2H-molybdenum(IV) selenide [P6₃/mmc], Se on the Mo site (SeMo) | DD-RSH-CAM (remark: further charges may be stable) | E(0/−) - E_VBM: 0.70 eV | E_CBM - E(0/−): 0.68 eV
yttrium sesquitelluride (Y₂Te₃) [R3̄m], Zr substitutional on Y (ZrY) | r²SCAN+rVV10 with HSE06 band edges (remark: further charges may be stable) | E(+/0) - E_VBM: 1.19 eV | E_CBM - E(+/0): 0.32 eV
Ag₂CdS₃SeSn [Cm], Sr substitutional on Ag (SrAg) | HSE06 | E(+/0) - E_VBM: 1.11 eV | E_CBM - E(+/0): 0.02 eV
O₉Te₂V₂ [P2₁/c], Te self-interstitial (Teᵢ) | DD-RSH-CAM | E(4+/3+) - E_VBM: 1.35 eV | E_CBM - E(4+/3+): 2.94 eV
O₅S₂Tb₂Ti₂ [I4/mmm], N substitutional on S (NS) | r²SCAN with HSE06 band edges (remark: 4f levels left out) | E(3+/2+) - E_VBM: 0.28 eV | E_CBM - E(3+/2+): 1.61 eV
barium tetrafluoroborate (Ba(BF₄)₂) [C2/m], H at an interstitial site (Hᵢ) | r²SCAN with HSE06 band edges | E(+/−) - E_VBM: 6.20 eV | E_CBM - E(+/−): 4.43 eV
lithium azide (LiN₃) [C2/m], N-site vacancy (VN), site 2d at 0 0.5 0.5 | DD-RSH-CAM | E(+/0) - E_VBM: 4.68 eV | E_CBM - E(+/0): 2.35 eV | E(0/−) - E_VBM: 5.69 eV | E_CBM - E(0/−): 1.35 eV
Al₃Cl₁₂Dy [P3₁12], Cl-site vacancy (VCl), site 6c at 0.01 0.18 0.51 | r²SCAN+rVV10 with HSE06 band edges (remark: 4f levels left out) | E(+/0) - E_VBM: 3.60 eV | E_CBM - E(+/0): 2.11 eV | E(0/−) - E_VBM: 3.84 eV | E_CBM - E(0/−): 1.86 eV
anhydrite (calcium sulphate), N substitutional on O (NO), site 8g at 0.17 0.51 0.25 | r²SCAN with HSE06 band edges (remark: further charges may be stable) | E(0/−) - E_VBM: 3.08 eV | E_CBM - E(0/−): 5.02 eV
α-Al2O3 [R-3c], C on Al's site next to interstitial H | PBE0 (remark: C_Al–H_i(+2) may not be converged) | E(2+/0) - E_VBM: 3.82 eV
Ga4AsP3 [P-43m], O on As's site | DD-RSH-CAM (remark: further charges may be stable) | E(+/−) - E_VBM: 1.39 eV | E_CBM - E(+/−): 0.57 eV
wurtzite InP [P63mc], interstitial In | r²SCAN+rVV10 with HSE06 band edges | E(2+/+) - E_VBM: 0.25 eV | E_CBM - E(2+/+): 1.23 eV | E(+/0) - E_VBM: 1.47 eV | E_CBM - E(+/0): 0.01 eV
monoclinic arsenic(III) selenide [P2₁/c], Se-site vacancy (VSe), site 4e at 0.13 0.62 0.6 | r²SCAN+rVV10 with HSE06 band edges (remark: further charges may be stable) | E(2+/0) - E_VBM: 0.22 eV | E_CBM - E(2+/0): 1.78 eV | E(0/−) - E_VBM: 1.69 eV | E_CBM - E(0/−): 0.31 eV
PRuSe [P2₁/c], Br substitutional on Se (BrSe) | HSE06 | E(+/0) - E_VBM: 0.35 eV | E_CBM - E(+/0): 0.47 eV | E(0/−) - E_VBM: 0.60 eV | E_CBM - E(0/−): 0.22 eV
zinc-blende gallium(III) arsenide, Cl substitutional on As (ClAs) | r²SCAN with HSE06 band edges (remark: further charges may be stable) | E(2+/0) - E_VBM: 1.04 eV | E_CBM - E(2+/0): 0.32 eV
sodium monosilicide (NaSi) [C2/c], N substitutional on Si (NSi), site 8f at 0.06 0.2 0.69 | DD-RSH-CAM (remark: further charges may be stable) | E(+/−) - E_VBM: 1.37 eV | E_CBM - E(+/−): 0.47 eV